Simulation summary

crystal & space group & system & functional & remark & result \\
\hline
SrSeBr & Cmce & - & r²SCAN+rVV10 & - & plasma energy 3.79 eV; root-mean-square Fermi velocity 10.3 ×10⁵ m/s; figure of merit ρ0λ 42.6 ×10⁻¹⁶ Ω m²; minimum plasma energy ħω_p 0.04 eV; maximum Drude plasma frequency 6.36 eV; ρ × λ (best axis) 17.2 ×10⁻¹⁶ Ω m² \\
ilmenite-type zinc tin trioxide & R3̄ & antisite zinc on the tin sublattice (Zn(Sn)) & r²SCAN with HSE06 band edges & - & (-/2-) thermodynamic transition level above the valence band edge 1.79 eV; (-/2-) thermodynamic transition level below the conduction band edge 1.56 eV \\
γ-BIBO & - & bismuth vacancy (V(Bi)), in the growth that favours it most & r²SCAN with HSE06 band edges & - & energy of defect formation with the Fermi level at the gap centre 1.78 eV \\
YPt₂Pd₃ (0001) & R3̄m & 21.1 Å film & r²SCAN+SOC & - & average DOS within approximately ±0.2 eV of the Fermi level 0.675 states/eV per atom \\
ZnPdF₆ & R3̄ & substitutional indium on the zinc site (In(Zn)) & DD-RSH-CAM & further charges may be stable & (+/0) thermodynamic transition level above the valence band edge 4.48 eV; (+/0) thermodynamic transition level below the conduction band edge 2.23 eV \\
dicesium carbonate & Pnma & conduction electrons & HSE06+SOC & - & S (600 K, doping 1e+18 cm⁻³) -510 μV K⁻¹; S (600 K, doping 1e+19 cm⁻³) -314 μV K⁻¹; S (600 K, doping 1e+20 cm⁻³) -137 μV K⁻¹ \\
Ti₄NbVSi₄ & P4/m & - & DFT-LDA & - & average DOS within approximately ±0.4 eV of the Fermi level 0.586 states/eV per atom \\
Cu₂ZnSiTe₂S₂ & C2 & - & DFT (r2SCAN) & signs depend on the cell's orientation & Pockels coefficient r32 2.21 pm/V; Pockels coefficient r63 2.01 pm/V; Pockels coefficient r52 1.98 pm/V; Pockels coefficient r43 1.95 pm/V; Pockels coefficient r41 1.89 pm/V; Pockels coefficient r22 1.69 pm/V \\
ZrGa (101) & I4₁/amd & top layer Ga, then Zr and Ga & DFT (r2SCAN) & - & outward displacement of the outermost Ga atoms relative to the slab centre -0.26 Å \\
Ba₂AgSn & P2₁/m & - & DFT (r2SCAN) & - & Ba 5d contribution to N(EF) in states per eV per Ba atom 0.66; Ag 4d contribution to N(EF) in states per eV per Ag atom 0.039; Sn 5s contribution to N(EF) in states per eV per Sn atom 0.034; Sn 5p contribution to N(EF) in states per eV per Sn atom 0.68 \\
CaY₄In₅ & P4/mmm & - & DFT (r2SCAN) & - & CIE L* 82; a* -1; b* (CIELAB color) -2; C* 2 \\
TiAu₃Zn₅ & P6₃/mcm & - & DFT (r2SCAN) & - & density of electronic states at εF 0.28 per eV per atom \\
InGaSTe & R3m & atomically thin sheet, 1 layer & r²SCAN+D3(BJ)-ATM+SOC & - & energy of cleavage 0.23 J/m² \\
InAs(110)/CaMg₂Bi₂(0001) & - & - & r²SCAN+rVV10 & - & work of separation per unit area 0.72 J/m²; d_min (film–substrate) 2.56 Å \\
79.3SiO₂-11.7Al₂O₃-8.9MgO glass (mol%) & - & - & DFT (r2SCAN) & a learned potential made the glass & formation energy -2.935 eV atom⁻¹ \\
V₅O₁₂ & C2 & - & r²SCAN+U and HSE06 & signs depend on the cell's orientation & piezoelectric coefficient d14 7.5 pC/N; piezoelectric coefficient d16 -3.0 pC/N; piezoelectric coefficient d21 11.1 pC/N; piezoelectric coefficient d22 -16.8 pC/N; piezoelectric coefficient d23 -2.5 pC/N; piezoelectric coefficient d25 5.6 pC/N \\